Computed values

When BeSiP2 (I-42d) is calculated with HSE06 with spin–orbit coupling, the undoped thermopower S at 900 K with relaxation time inversely proportional to the DOS is -418 μV K⁻¹. We ran r²SCAN with spin–orbit coupling on Ca3PN (Pm-3m) and found that its undoped thermopower S at 600 K with relaxation time inversely proportional to the DOS is -222 μV K⁻¹ and its undoped thermopower S at 900 K with relaxation time inversely proportional to the DOS is -188 μV K⁻¹. When La4N2S3 (Pnnm) is calculated with r²SCAN with spin–orbit coupling, the undoped thermopower S at 900 K with relaxation time inversely proportional to the DOS is -470 μV K⁻¹. We ran HSE06 with spin–orbit coupling on Y3O3S (R-3) and found that its undoped thermopower S at 900 K with relaxation time inversely proportional to the DOS is -744 μV K⁻¹. When Ba8Bi4O17 (P1) is calculated with r²SCAN with spin–orbit coupling (remark: The undoped crystal's own electrons and holes change the coefficient by 10 μV/K or more up to 10¹⁸ per cm³ at 900 K, and the second set's often at heavier doping and lower temperature too. Those values hang on the gap, and on giving electrons and holes the same relaxation time. r2SCAN usually makes a gap too narrow. HSE06 gives these bands a gap of 1.60 eV), the undoped thermopower S at 600 K with relaxation time inversely proportional to the DOS is -53 μV K⁻¹ and the undoped thermopower S at 900 K with relaxation time inversely proportional to the DOS is -3 μV K⁻¹. We ran r²SCAN with spin–orbit coupling on Ca3ZnON2 (P4/mmm) (remark: The undoped crystal's own electrons and holes change the coefficient by 10 μV/K or more up to 10¹⁹ per cm³ at 900 K, and the second set's often at heavier doping and lower temperature too. Those values hang on the gap, and on giving electrons and holes the same relaxation time. r2SCAN usually makes a gap too narrow. HSE06 gives these bands a gap of 1.47 eV) and found that its undoped thermopower S at 600 K with relaxation time inversely proportional to the DOS is 160 μV K⁻¹ and its undoped thermopower S at 900 K with relaxation time inversely proportional to the DOS is 81 μV K⁻¹.